With PBEsol, we obtain for Cu3SF8 (C222) a unit cell volume (24 atoms) of 325.3 Å³ and a volume per atom of 13.55 Å³.